First-principles data

cesium iron cadmium arsenide (CsFeCdAs2) in P4/nmm
functional: r²SCAN
total spin moment per formula unit: 0.00 μB

Li-Al compound Li7Al12 in F-43m
functional: r²SCAN
total spin moment per formula unit: 0.8 μB

SrCr2Sb2 in P-3m1
functional: GGA-PBEsol
remark: another spin order may be lower
total spin moment per formula unit: 7.94 μB

In6Ga2SeS7 in Pm
functional: r2SCAN+rVV10
total spin moment per formula unit: 0.00 μB

strontium aluminum vanadium oxide (Sr2AlVO6) in Fm-3m
functional: r²SCAN
total spin moment per formula unit: 0.00 μB

CuC4N6 in P4_2/mnm
functional: SCAN+rVV10
remark: another spin order may be lower
total spin moment per formula unit: 1.00 μB

Li-Gd-Cu compound Li2GdCu9 in P4/mbm
functional: PBE+U
total spin moment per formula unit: 0.00 μB

NiSiBr6 in P4/mmm
functional: rev-vdW-DF2
remark: doubtful
total spin moment per formula unit: 0.35 μB